HfSnO₄ (Cmmm); SevenNet-l3i5 (machine-learned potential); unit cell volume (Z = 2): 152.5 Å³; volume per atom: 12.71 Å³
CeO (Fm-3m); DFT-PBEsol; unit cell volume: 118.6 Å³; number of formula units Z: 4; volume per atom: 14.83 Å³
HfAu (Pm3̄m); PET-OMat-S (machine-learned potential); unit cell volume (2 atoms): 39.13 Å³
Mg2CdZn2Te5 (Imm2); r2SCAN+D3(BJ)-ATM; unit cell volume: 629.0 Å³; number of formula units Z: 2
InGaAlAs₃ (P6₃mc); PET-OMat-S (machine-learned potential); unit cell volume: 307.1 Å³; number of atoms in the cell: 12
β-bismuth(I) iodide; PBE+D3(BJ); unit cell volume (Z = 8): 630.9 Å³
B1 lead monotelluride; PET-MAD-S 1.6 (machine-learned potential); unit cell volume (8 atoms): 281.0 Å³; volume per atom: 35.12 Å³
LuPb2VO6 (P4/mmm); DFT-PBEsol; unit cell volume (10 atoms): 133.0 Å³; volume per atom: 13.30 Å³
half-Heusler magnesium silver antimonide; DFT (LDA); unit cell volume: 262.3 Å³; number of atoms in the cell: 12
TiNbCN (P4/mmm); DFT-r2SCAN; unit cell volume (4 atoms): 41.85 Å³
B₂AsN (R3m); DFT-PBEsol; unit cell volume (hexagonal axes, Z = 6): 232.5 Å³; volume per atom: 9.687 Å³
Li₂AgAl₃O₆ (C2/m); SevenNet-l3i5 (machine-learned potential); unit cell volume (24 atoms): 228.1 Å³
orthorhombic copper metagermanate; r2SCAN+U+rVV10; unit cell volume (Z = 2): 116.4 Å³
CaMg₂Bi₂ (P3̄m1); DFT-r2SCAN; unit cell volume: 150.6 Å³; number of atoms in the cell: 5; volume per atom: 30.12 Å³
SrPd₃Cu₂ (P6/mmm); DFT-r2SCAN; unit cell volume: 104.6 Å³; number of formula units Z: 1; volume per atom: 17.43 Å³
CsEu(CO₃)₂ (C2/c); DFT-r2SCAN; unit cell volume (Z = 4): 599.6 Å³